Simulation summary

When LuSc(BO3)2 (R-3) is calculated with r2SCAN, the volume of the conventional unit cell (hexagonal axes, 30 atoms) is 318.6 Å³.
We ran mBEEF on In2LiNaTe4 (I-4) and found that its unit-cell volume is 576.4 Å³ and its number of atoms in the cell is 16.
We ran r²SCAN+rVV10 on Br3FK2Mg (Immm) and found that its unit cell volume (Z = 2) is 359.9 Å³.
When B2C14CsRb (Imm2) is calculated with PBEsol, the unit-cell volume is 510.6 Å³ and the number of formula units Z is 2.
When AsMn3Sb2 (P6_3/mmc) is calculated with r2SCAN, the conventional cell volume is 243.2 Å³ and the number of formula units Z is 2.
We ran r2SCAN on LuO6Sc2Sn3 (C2/m) and found that its unit cell volume (24 atoms) is 369.5 Å³.
We ran SevenNet-0 (machine-learned potential) on LiCuInGaO4 (P3m1) and found that its cell volume is 101.6 Å³, its number of atoms in the cell is 8 and its volume per atom is 12.71 Å³.
We ran PBEsol on Ag2In4Ti (P4/mmm) and found that its unit cell volume is 144.5 Å³, its number of formula units Z is 1 and its volume per atom is 20.64 Å³.
When MnPdTe (P4/nmm) is calculated with r²SCAN+rVV10, the volume of the conventional unit cell (Z = 2) is 117.0 Å³ and the volume per atom is 19.50 Å³.
When AmO8V2Y (I-4m2) is calculated with r2SCAN, the cell volume V (Z = 2) is 330.5 Å³ and the volume per atom is 13.77 Å³.
When BaTi5O11 (barium pentatitanate) (P2_1/c) is calculated with r²SCAN0, the unit cell volume (68 atoms) is 791.5 Å³.
We ran PBEsol on NbS6Ta2W (R3) and found that its conventional cell volume (hexagonal axes, 30 atoms) is 514.2 Å³ and its volume per atom is 17.14 Å³.
We ran PBEsol on PbSe2Zn (R-3m) and found that its unit-cell volume (hexagonal axes) is 275.7 Å³, its number of atoms in the cell is 12 and its volume per atom is 22.98 Å³.
We ran SevenNet-l3i5+D3(BJ) (machine-learned potential) on anatase titanium(IV) oxide and found that its unit cell volume is 138.1 Å³ and its number of atoms in the cell is 12.
We ran PET-OMat-S (machine-learned potential) on GeO4Si (C222_1) and found that its unit cell volume (24 atoms) is 367.5 Å³.
We ran r2SCAN on CeSi2 (I41/amd) and found that its unit cell volume (Z = 4) is 244.0 Å³.